## SrCaMg4Si2Sn2 (space group Amm2)
GGA-PBEsol results
unit cell volume: 484.7 Å³
number of formula units Z: 2

## SrIn6Bi (space group P4/mmm)
r2SCAN meta-GGA results
conventional cell volume (8 atoms): 226.2 Å³

## NaTlS3 (space group Cmc21)
r2SCAN+rVV10 results
cell volume V (20 atoms): 470.2 Å³

## Mg2SbSe3F (space group P-3m1)
r2SCAN+rVV10 results
volume of the conventional unit cell: 317.0 Å³
number of atoms in the cell: 14

## TlAgZn2As2S6 (space group I-42m)
r2SCAN meta-GGA results
volume of the conventional unit cell: 1116 Å³
number of atoms in the cell: 48

## Nb2PdPt5 (space group C222)
r2SCAN meta-GGA results
unit cell volume: 249.3 Å³
number of formula units Z: 2

## InAlAsSb (space group R3m)
GGA-PBE results
unit cell volume (hexagonal axes): 358.1 Å³
number of formula units Z: 3

## InBN2 (space group Cm)
MACE-MPA-0 (machine-learned potential) results
unit cell volume: 98.64 Å³
number of formula units Z: 2

## Ca3MgO4 (space group P4/mmm)
rigid-ion Morse (force field) results
volume of the conventional unit cell (8 atoms): 102.3 Å³
volume per atom: 12.79 Å³

## purple plague (AuAl2)
GGA-PBEsol results
unit cell volume (12 atoms): 216.1 Å³

## La4SnSb2 (space group I-42d)
r2SCAN meta-GGA results
unit cell volume (28 atoms): 934.4 Å³

## HgBiAs (space group P3m1)
r2SCAN meta-GGA results
unit-cell volume (3 atoms): 87.63 Å³

## Li12AgTi5Si6O29 (space group P4mm)
r2SCAN meta-GGA results
cell volume (53 atoms): 550.7 Å³

## Pd(NO3)2 (space group P21/c)
r2SCAN+rVV10 results
conventional cell volume (18 atoms): 211.0 Å³

## La2SnS5 (space group Pbam)
r2SCAN+rVV10 results
cell volume (Z = 2): 359.7 Å³

## SrAg2GaSn (space group I4mm)
vdW-DF-cx results
unit cell volume: 233.1 Å³
number of formula units Z: 2